DFT-r2SCAN gives tetragonal LaNiGe3 (I4mm) a total magnetization of 0.00 μB per formula unit.
DFT-r2SCAN gives cubic Ca19In8N7 (Fm-3m) a total magnetization of 0.75 μB per formula unit.
DFT-r2SCAN predicts that Heusler Co2TiSn (Fm-3m) has a total magnetization of 2.0 μB per formula unit.
DFT-r2SCAN gives cubic ferric oxyhydroxide (P213) a total magnetization of 0.00 μB per formula unit.
r2SCAN+rVV10 gives cubic RbAl5CSe6 (F-43m) a total magnetization of 0.00 μB per formula unit.
DFT-r2SCAN gives Li3Ce2YSe6 (C2/m) a total magnetization of 0.00 μB per formula unit.
DFT-r2SCAN predicts that LuRu3B2 (P6/mmm) has a total magnetization of 0.00 μB per formula unit.
DFT-r2SCAN gives orthorhombic WBeSi (Cmcm) a total magnetization of 0.00 μB per formula unit.
DFT-HSE06 gives trigonal MgHg7O8 (P3m1) a total magnetization of 0.00 μB per formula unit.
DFT-r2SCAN predicts that Li4Ca3O5 (R-3m) has a total magnetization of 0.00 μB per formula unit.
r2SCAN+U gives FeMo2O6 (P42/mnm) a total magnetization of 2.00 μB per formula unit.
DFT-r2SCAN gives CaAg3In2 (C2/m) a total magnetization of 0.00 μB per formula unit.
r2SCAN+U predicts that orthorhombic ScRhV2O8 (Pnnm) has a total magnetization of 0.00 μB per formula unit.
DFT-r2SCAN gives hexagonal tricalcium silicate (P63mc) a total magnetization of 0.00 μB per formula unit.
DFT-r2SCAN predicts that NaMn2SbPo (I41md) has a total magnetization of 0.00 μB per formula unit.
DFT-r2SCAN gives Sc5MgAl4 (P4/mmm) a total magnetization of 0.00 μB per formula unit.
PBEsol+U gives trigonal CuCoRhF6 (P312) (remark: another spin order may be lower) a total magnetization of 3.00 μB per formula unit.
DFT-r2SCAN gives orthorhombic YRu2Al10 (Cmcm) a total magnetization of 0.00 μB per formula unit.
DFT-HSE06 gives Mn3SnO (P-4m2) a total magnetization of 0.00 μB per formula unit.
DFT-PBEsol predicts that orthorhombic Ca6La4Fe4Nb4As3PN12S2 (Amm2) has a total magnetization of 0.00 μB per formula unit.
DFT-PBEsol gives orthorhombic BaCu4Se3 (Cmcm) a total magnetization of 0.00 μB per formula unit.
r2SCAN+U predicts that monoclinic Mg4Mo2O9 (C2/c) has a total magnetization of 2.00 μB per formula unit.
DFT (LDA) gives Ni5Au3 (Cmmm) (remark: another spin order may be lower) a total magnetization of 1.93 μB per formula unit.
r2SCAN+rVV10 gives monoclinic Cs4BaI6 (C2/m) a total magnetization of 0.00 μB per formula unit.